Calculated properties

We ran r2SCAN+rVV10 with HSE06 band edges on the MgSe2(100)/PbTe(100) heterojunction and found that its VBO (film relative to the substrate) is -0.87 eV.
We ran r²SCAN on ZrYN2 (R-3m) and found that its shortest Zr–N distance is 2.30 Å and its shortest Y–N distance is 2.42 Å.